Simulation summary

NaPdCdGa2 in P4/nmm by DFT-PBEsol => unit cell volume (Z = 2) 206.0 Å³, volume per atom 20.60 Å³
silver plutonium fluoride (Ag$_{4}$PuF$_{10}$) in I4/m by DFT-r2SCAN => unit cell volume (30 atoms) 421.8 Å³, volume per atom 14.06 Å³
sodium bromide (Na$_{2}$Br$_{3}$) in R$\bar{3}$c by PET-MAD-S 1.6 (machine-learned potential) => unit cell volume (hexagonal axes, Z = 6) 845.5 Å³
SnSr$_{6}$SiNF in F$\bar{4}$3m by DFT-r2SCAN => unit cell volume 1100 Å³, number of atoms in the cell 40
magnesium zinc telluride (MgZnTe$_{2}$) in Pmn2$_{1}$ by SevenNet-l3i5 (machine-learned potential) => unit cell volume 256.7 Å³, number of formula units Z 2
PZT 50/50 in I4mm by DFT (LDA) => unit cell volume (20 atoms) 258.1 Å³
nickel dioxide in R$\bar{3}$m by PBE+D3(BJ) => unit cell volume (hexagonal axes, Z = 3) 98.65 Å³
CSnO$_{4}$ in P2$_{1}$ by DFT-PBE => unit cell volume 143.3 Å³, number of formula units Z 2
ZrVMoGa$_{4}$ intermetallic in I$\bar{4}$m2 by r2SCAN-L => unit cell volume (Z = 2) 220.8 Å³, volume per atom 15.77 Å³
MnCoPdNi intermetallic in Pmmm by DFT-PBEsol => unit cell volume 47.87 Å³, number of formula units Z 1
Sn$_{3}$SiO$_{8}$ in I$\bar{4}$2m by rigid-ion Morse (force field) => unit cell volume 259.5 Å³, number of formula units Z 2
sodium barium strontium silicide (Na$_{2}$Ba$_{2}$Sr$_{5}$Si$_{16}$) in P1 by DFT-r2SCAN => unit cell volume (25 atoms) 662.2 Å³
strontium yttrium silicide (SrYSi$_{2}$) in Amm2 by DFT-r2SCAN => unit cell volume (Z = 2) 196.1 Å³, volume per atom 24.51 Å³
GeAs$_{2}$STe$_{3}$ in R3m by DFT (LDA) => unit cell volume (hexagonal axes, Z = 3) 514.2 Å³
calcium magnesium selenide (Ca$_{5}$MgSe) in R3m by DFT-r2SCAN => unit cell volume (hexagonal axes, 21 atoms) 769.2 Å³, volume per atom 36.63 Å³
yttrium gallium nitride (Y$_{2}$Ga$_{3}$N$_{5}$) in I4/mmm by DFT-PBEsol => unit cell volume 235.6 Å³, number of formula units Z 2
molybdenum tungsten oxide (MoW$_{2}$O$_{9}$) in Cmmm by PBE+U => unit cell volume 367.7 Å³, number of atoms in the cell 24, volume per atom 15.32 Å³
AlSiS in R$\bar{3}$m by r2SCAN+rVV10 => unit cell volume (hexagonal axes) 385.7 Å³, number of formula units Z 6
manganese(III) chloride in Cc by r2SCAN+U => unit cell volume 385.8 Å³, number of atoms in the cell 16
YAu$_{2}$Sn intermetallic in I4/mmm by DFT-HSE06 => unit cell volume 170.9 Å³, number of atoms in the cell 8, volume per atom 21.37 Å³
CdHg4Se4Te in Imm2 by DFT-PBE => unit cell volume 634.1 Å³, number of formula units Z 2, volume per atom 31.70 Å³
Ca6MgHg2 in Immm by DFT-r2SCAN => unit cell volume 1224 Å³, number of formula units Z 4
Ni$_{2}$Cu$_{2}$Al$_{2}$In intermetallic in Amm2 by PET-OMat-S (machine-learned potential) => unit cell volume (Z = 4) 376.8 Å³
thulium monotelluride in P$\bar{6}$m2 by DFT-r2SCAN => unit cell volume (Z = 1) 56.28 Å³, volume per atom 28.14 Å³
lead titanium vanadium oxide (Pb$_{2}$TiVO$_{6}$) in Ima2 by r2SCAN+U => unit cell volume (40 atoms) 539.2 Å³, volume per atom 13.48 Å³
ν-dysprosium borate by DFT-r2SCAN => unit cell volume (20 atoms) 221.4 Å³, volume per atom 11.07 Å³
copper tin arsenide (Cu$_{5}$SnAs) in P4/mmm by DFT-r2SCAN => unit cell volume (Z = 1) 101.9 Å³, volume per atom 14.55 Å³
rubidium chromium selenide (Rb$_{3}$CrSe$_{4}$) in I$\bar{4}$3m by SevenNet-l3i5 (machine-learned potential) => unit cell volume 582.7 Å³, number of formula units Z 2
thortveitite-type magnesium pyroarsenate in C2/m by DFT-r2SCAN => unit cell volume (22 atoms) 259.6 Å³
BiNa$_{3}$As$_{6}$Se$_{12}$ in P$\bar{3}$ by DFT-HSE06 => unit cell volume 629.9 Å³, number of formula units Z 1
tantalum mercury selenide (Ta$_{4}$HgSe$_{2}$) in I4/mmm by r2SCAN+rVV10 => unit cell volume 282.2 Å³, number of atoms in the cell 14
3R-molybdenum disulfide by PBE+D3(BJ) => unit cell volume (hexagonal axes, 9 atoms) 154.4 Å³